Simulation summary

Al5O12Y3, neutral O vacancy (VO), garnet, q=0
functional: RPA+ on r2SCAN's orbitals
remark: this method missed its lab check
ΔEf referenced to half a gas-phase O2 molecule: 6.98 eV

amorphous Hf2Si2O5N2, Nb on Hf's site, mean over sites, Fermi level at the valence band's top, against bcc Nb and hcp Hf
functional: r²SCAN
remark: the same calculation in HSE06 failed its lab check in oxides; a learned potential made the glass
defect formation enthalpy in charge state +1: 0.73 eV
defect formation enthalpy in charge state 0: 3.03 eV
defect formation enthalpy in charge state -1: 5.98 eV

amorphous LaAlO3, Sb on Al's site, mean over sites, Fermi level at the valence band's top, against rhombohedral Sb and fcc Al
functional: r²SCAN
remark: the same calculation in HSE06 failed its lab check; a learned potential made the glass
defect formation enthalpy in charge state +2: 2.29 eV
defect formation enthalpy in charge state +1: 4.24 eV
defect formation enthalpy in charge state 0: 5.48 eV
defect formation enthalpy in charge state -1: 8.89 eV

glassy W25O75 (at.%), F-on-O substitution (FO), mean over sites, Fermi level at the valence band's top, against F2 molecules and O2 molecules
functional: HSE06
remark: this method failed its lab check; a learned potential made the glass
defect formation enthalpy in charge state +1: -3.73 eV
defect formation enthalpy in charge state 0: -0.28 eV

glassy Si33.33O66.67 (at.%), Sn-on-Si substitution (SnSi), mean over sites, Fermi level at the valence band's top, against grey Sn and Si
functional: r²SCAN
remark: the same calculation in HSE06 failed its lab check; a learned potential made the glass
defect formation enthalpy in charge state +1: 5.20 eV
defect formation enthalpy in charge state 0: 4.91 eV
defect formation enthalpy in charge state -1: 9.46 eV
defect formation enthalpy in charge state -2: 14.45 eV

glassy Hf16.67Si16.67O66.67 (at.%), Li in an interstitial position (Li_i), mean over sites, Fermi level at the valence band's top, against bcc Li
functional: r²SCAN
remark: the same calculation in HSE06 failed its lab check; a learned potential made the glass
defect formation enthalpy in charge state +1: -4.69 eV
defect formation enthalpy in charge state 0: -0.50 eV

ThO2, neutral O vacancy, fluorite-type, charge 0
functional: RPA+ on r2SCAN's orbitals
remark: this method missed its lab check
ΔEf referenced to half a gas-phase O2 molecule: 7.21 eV

glassy Al25Hf12.5O62.5 (at.%), Rh-on-Al substitution (RhAl), mean over sites, Fermi level at the valence band's top, against fcc Rh and fcc Al
functional: r²SCAN
remark: the same calculation in HSE06 failed its lab check; a learned potential made the glass
defect formation enthalpy in charge state +1: 6.12 eV
defect formation enthalpy in charge state 0: 7.03 eV
defect formation enthalpy in charge state -1: 9.28 eV
defect formation enthalpy in charge state -2: 12.63 eV

glassy Ta28.57O71.43 (at.%), B in an interstitial position (B_i), mean over sites, Fermi level at the valence band's top, against α-rhombohedral B
functional: r²SCAN
remark: the same calculation in HSE06 failed its lab check; a learned potential made the glass
defect formation enthalpy in charge state +3: -8.51 eV
defect formation enthalpy in charge state +2: -5.13 eV
defect formation enthalpy in charge state +1: -1.71 eV

glassy Si36.36N18.18O45.45 (at.%), O self-interstitial (O_i), mean over sites, Fermi level at the valence band's top, against O2 molecules
functional: HSE06
remark: this method failed its lab check in oxides; a learned potential made the glass; HSE06 spreads holes too much in silica; the carrier often lies away from the defect
defect formation enthalpy in charge state +1: -0.83 eV

amorphous MgAl2O4, H on O's site, mean over sites, Fermi level at the valence band's top, against H2 molecules and O2 molecules
functional: r²SCAN
remark: the same calculation in HSE06 failed its lab check; a learned potential made the glass
defect formation enthalpy in charge state +1: 2.83 eV
defect formation enthalpy in charge state 0: 6.86 eV
defect formation enthalpy in charge state -1: 10.29 eV